DFT results

r²SCAN predicts that Rb3Ac3PuO8 (R-3m) has a m* of holes parallel to the (001) plane of 3.1 m_0 and a hole effective mass along the c axis of 43 m_0. r²SCAN predicts that Cr₂MgBaO₈ (No. 164) has a m* of holes parallel to the (001) plane of 1.6 m_0. r²SCAN+rVV10 gives GdTlS₂ (No. 194) a m* of holes parallel to the (001) plane of 0.65 m_0 and a hole effective mass along the c axis of 0.24 m_0. r²SCAN+rVV10 predicts that HfGeTe4 (Cmc21) has a hole effective mass along the c axis of 0.29 m_0, an effective mass of holes in the b direction of 0.52 m_0 and a m_h* (∥ a) of 0.88 m_0. r²SCAN+U gives Ca2CrNbO6 (P21/c) an effective mass of holes in the b direction of 2.5 m_0 and a m_h* (∥ a) of 2.6 m_0. r²SCAN+rVV10 gives ReI₃ (No. 11) a m_h* (4° from a) of 2.9 m_0, a hole effective mass at 4° from the normal to the ab plane of 4.8 m_0 and an effective mass of holes in the b direction of 5.4 m_0. r²SCAN+rVV10 predicts that NiRb₃O₂ (No. 136) has a m* of holes parallel to the (001) plane of 16 m_0 and a hole effective mass along the c axis of 21 m_0. r²SCAN gives Zn₂LiNaF₆ (No. 15) a hole effective mass at 2 degrees from the direction perpendicular to the bc plane of 2.0 m_0, an effective mass of holes in the b direction of 7.5 m_0 and a hole eff. mass (2° from c) of 10 m_0. r²SCAN+U+rVV10 predicts that LiV₂F₁₀·2H₂O (No. 1) has a m_h* (8° from a) of 4.3 m_0 and a hole effective mass m_h* at 10° from the b* axis of 12 m_0. r²SCAN predicts that K₂LiS₃C₃N₃ (No. 33) has a hole effective mass along the c axis of 1.6 m_0, an effective mass of holes in the b direction of 8.9 m_0 and a m_h* (∥ a) of 10 m_0. r²SCAN+U+rVV10 predicts that CrCu₂KCl₈ (No. 2) has a m_h* (∥ a) of 1.6 m_0. r²SCAN+rVV10 gives Sn₂PuInBr₈ (No. 10) an effective mass of holes in the b direction of 0.60 m_0, a hole effective mass m_h* at 3° to the [101] axis of 0.65 m_0 and a hole effective mass m_h* at 5° to the [101̄] axis of 1.8 m_0.